First-principles data

formula & symmetry & measured & functional & result \\
\hline
BaAgCuCl5 & C2/c & - & r2SCAN+U+rVV10 & ΔE_hull 64 meV/atom; DOS at EF 0.26 per eV per atom; Sommerfeld constant without mass enhancement 4.80 mJ/(mol K²); density 3.91 g cm⁻³ \\
SrCuAu4Zn2 & R-3m & - & r2SCAN & ΔE_hull 95 meV/atom; cohesive energy 3.14 eV atom⁻¹; DOS at EF 0.32 per eV per atom; Sommerfeld constant without mass enhancement 6.08 mJ/(mol K²); density 11.57 g cm⁻³; E_form (SOC) -0.360 eV atom⁻¹ \\
PtPd3CaB & P6/mmm & - & r2SCAN & ΔE_hull 72 meV/atom; cohesive energy 4.94 eV atom⁻¹; DOS at EF 0.30 per eV per atom; Sommerfeld constant without mass enhancement 4.26 mJ/(mol K²); density 9.76 g cm⁻³; E_form (SOC) -0.555 eV atom⁻¹ \\
Pt4Cu3Sb & I4/mmm & - & r2SCAN & ΔE_hull 23 meV/atom; cohesive energy 4.84 eV atom⁻¹; DOS at EF 0.31 per eV per atom; Sommerfeld constant without mass enhancement 5.84 mJ/(mol K²); density 15.64 g cm⁻³; E_form (SOC) -0.197 eV atom⁻¹ \\
antiperovskite TlY3C & Pm-3m & - & r2SCAN & ΔE_hull 0.0 meV/atom; cohesive energy 5.05 eV atom⁻¹; DOS at EF 0.06 per eV per atom; Sommerfeld constant without mass enhancement 0.65 mJ/(mol K²); density 6.78 g cm⁻³; E_form (SOC) -0.658 eV atom⁻¹ \\
YMg2Au4In & R-3m & - & r2SCAN & ΔE_hull 85 meV/atom; cohesive energy 3.56 eV atom⁻¹; DOS at EF 0.35 per eV per atom; Sommerfeld constant without mass enhancement 6.56 mJ/(mol K²); density 10.77 g cm⁻³; E_form (SOC) -0.616 eV atom⁻¹ \\
Al3Pt5La2 & Ibam & - & r2SCAN & ΔE_hull 60 meV/atom; cohesive energy 5.85 eV atom⁻¹; DOS at EF 0.55 per eV per atom; Sommerfeld constant without mass enhancement 12.9 mJ/(mol K²); density 11.37 g cm⁻³; E_form (SOC) -1.124 eV atom⁻¹ \\
Au5PtSr6 & Cmmm & - & r2SCAN & ΔE_hull 65 meV/atom; cohesive energy 3.57 eV atom⁻¹; DOS at EF 0.62 per eV per atom; Sommerfeld constant without mass enhancement 17.5 mJ/(mol K²); density 8.74 g cm⁻³; E_form (SOC) -0.753 eV atom⁻¹ \\
KCu3Cl6 & C2/m & - & r2SCAN+U & ΔE_hull 49 meV/atom; DOS at EF 0.23 per eV per atom; Sommerfeld constant without mass enhancement 5.4 mJ/(mol K²); density 3.28 g cm⁻³ \\
Zn3Ni8La3 & Immm & - & r2SCAN & ΔE_hull 60 meV/atom; cohesive energy 4.09 eV atom⁻¹; DOS at EF 0.61 per eV per atom; Sommerfeld constant without mass enhancement 20.3 mJ/(mol K²); density 7.72 g cm⁻³ \\
Sn2Y3Si2 & C2/m & - & r2SCAN & ΔE_hull 69 meV/atom; cohesive energy 4.75 eV atom⁻¹; DOS at EF 0.44 per eV per atom; Sommerfeld constant without mass enhancement 7.21 mJ/(mol K²); density 5.55 g cm⁻³; E_form (SOC) -0.721 eV atom⁻¹ \\
InTi2ZrB & P4/mmm & - & r2SCAN & ΔE_hull 73 meV/atom; cohesive energy 5.19 eV atom⁻¹; DOS at EF 0.27 per eV per atom; Sommerfeld constant without mass enhancement 3.15 mJ/(mol K²); density 5.91 g cm⁻³ \\
In2Ag3La4 & C2/m & - & r2SCAN & ΔE_hull 41 meV/atom; cohesive energy 3.65 eV atom⁻¹; DOS at EF 0.61 per eV per atom; Sommerfeld constant without mass enhancement 13.05 mJ/(mol K²); density 7.40 g cm⁻³ \\
MnTiYSi2 & I-4m2 & - & r2SCAN & ΔE_hull 59 meV/atom; cohesive energy 4.97 eV atom⁻¹; DOS at EF 0.53 per eV per atom; Sommerfeld constant without mass enhancement 6.20 mJ/(mol K²); density 4.73 g cm⁻³ \\
SnHfLiS4 & Imma & - & r2SCAN & ΔE_hull 37 meV/atom; cohesive energy 4.56 eV atom⁻¹; DOS at EF 0.25 per eV per atom; Sommerfeld constant without mass enhancement 4.13 mJ/(mol K²); density 4.61 g cm⁻³; E_form (SOC) -1.271 eV atom⁻¹ \\
CrAu6Ga & Fmmm & - & r2SCAN & ΔE_hull 49 meV/atom; cohesive energy 3.42 eV atom⁻¹; DOS at EF 0.34 per eV per atom; Sommerfeld constant without mass enhancement 6.48 mJ/(mol K²); density 15.9 g cm⁻³; E_form (SOC) -0.065 eV atom⁻¹ \\
Al3Ga3Y2 & R-3m & - & r2SCAN & ΔE_hull 58 meV/atom; cohesive energy 3.94 eV atom⁻¹; DOS at EF 0.31 per eV per atom; Sommerfeld constant without mass enhancement 5.76 mJ/(mol K²); density 5.03 g cm⁻³ \\
GaNi14Mn & Amm2 & - & r2SCAN & ΔE_hull 55 meV/atom; cohesive energy 4.52 eV atom⁻¹; DOS at EF 1.00 per eV per atom; Sommerfeld constant without mass enhancement 37.8 mJ/(mol K²); density 9.04 g cm⁻³ \\
PtPdNiHf & Pmmm & - & r2SCAN & ΔE_hull 28 meV/atom; cohesive energy 6.04 eV atom⁻¹; DOS at EF 0.11 per eV per atom; Sommerfeld constant without mass enhancement 1.08 mJ/(mol K²); density 15 g cm⁻³; E_form (SOC) -0.833 eV atom⁻¹ \\
Pd2Sc3 & P4/mmm & - & r2SCAN & ΔE_hull 49 meV/atom; cohesive energy 4.77 eV atom⁻¹; DOS at EF 0.66 per eV per atom; Sommerfeld constant without mass enhancement 7.80 mJ/(mol K²); density 5.96 g cm⁻³ \\
MgScSe2 & P-3m1 & - & r2SCAN & ΔE_hull 38 meV/atom; cohesive energy 4.32 eV atom⁻¹; DOS at EF 0.35 per eV per atom; Sommerfeld constant without mass enhancement 3.36 mJ/(mol K²); density 4.61 g cm⁻³ \\
KCeCuCl6 & C2/c & - & r2SCAN+rVV10 & ΔE_hull 78 meV/atom; cohesive energy 3.86 eV atom⁻¹; DOS at EF 1.08 per eV per atom; Sommerfeld constant without mass enhancement 22.95 mJ/(mol K²); density 2.91 g cm⁻³ \\
BaCaPd4In2 & P-6m2 & - & r2SCAN & ΔE_hull 26 meV/atom; cohesive energy 3.86 eV atom⁻¹; DOS at EF 0.42 per eV per atom; Sommerfeld constant without mass enhancement 7.84 mJ/(mol K²); density 7.41 g cm⁻³ \\
GaZnBaGe2 & I-4m2 & - & r2SCAN & ΔE_hull 65 meV/atom; cohesive energy 3.22 eV atom⁻¹; DOS at EF 0.20 per eV per atom; Sommerfeld constant without mass enhancement 2.35 mJ/(mol K²); density 6.19 g cm⁻³ \\
GaZn2AuSr & I4mm & - & r2SCAN & ΔE_hull 10 meV/atom; cohesive energy 2.69 eV atom⁻¹; DOS at EF 0.45 per eV per atom; Sommerfeld constant without mass enhancement 5.35 mJ/(mol K²); density 7.78 g cm⁻³; E_form (SOC) -0.493 eV atom⁻¹ \\
SnPt4Sr & F-43m & - & r2SCAN & ΔE_hull 132 meV/atom; cohesive energy 5.22 eV atom⁻¹; DOS at EF 0.55 per eV per atom; Sommerfeld constant without mass enhancement 7.80 mJ/(mol K²); density 14.36 g cm⁻³; E_form (SOC) -0.555 eV atom⁻¹ \\
rocksalt germanium selenide (GeSe) & Fm-3m & GeSe (Pnma): cohesive energy 642 kJ/mol, or 3.33 eV per atom (heats of formation); GeSe (orthorhombic, Pnma): density 5.6 g/cm³ (298 K) & r2SCAN & ΔE_hull 100 meV/atom; cohesive energy 3.34 eV atom⁻¹; DOS at EF 0.003 per eV per atom; Sommerfeld constant without mass enhancement 0.012 mJ/(mol K²); density 5.67 g cm⁻³ \\
YPd2Al9 & I41/amd & - & r2SCAN & ΔE_hull 92 meV/atom; cohesive energy 4.16 eV atom⁻¹; DOS at EF 0.39 per eV per atom; Sommerfeld constant without mass enhancement 11.0 mJ/(mol K²); density 4.50 g cm⁻³ \\
Ru6ScP4 & P-6m2 & - & r2SCAN & ΔE_hull 0.0 meV/atom; cohesive energy 5.82 eV atom⁻¹; DOS at EF 0.38 per eV per atom; Sommerfeld constant without mass enhancement 10.0 mJ/(mol K²); density 8.58 g cm⁻³ \\
BiPd14Cr & P4/mmm & - & r2SCAN & ΔE_hull 25 meV/atom; cohesive energy 4.04 eV atom⁻¹; DOS at EF 1.27 per eV per atom; Sommerfeld constant without mass enhancement 47.8 mJ/(mol K²); density 11.78 g cm⁻³; E_form (SOC) -0.079 eV atom⁻¹ \\
IrB3 & P-6m2 & - & r2SCAN & ΔE_hull 132 meV/atom; cohesive energy 6.43 eV atom⁻¹; DOS at EF 0.36 per eV per atom; Sommerfeld constant without mass enhancement 3.40 mJ/(mol K²); density 10.97 g cm⁻³; E_form (SOC) 0.004 eV atom⁻¹ \\
Ca6Zn2Al & Immm & - & r2SCAN & ΔE_hull 19 meV/atom; cohesive energy 2.28 eV atom⁻¹; DOS at EF 0.61 per eV per atom; Sommerfeld constant without mass enhancement 12.96 mJ/(mol K²); density 2.38 g cm⁻³ \\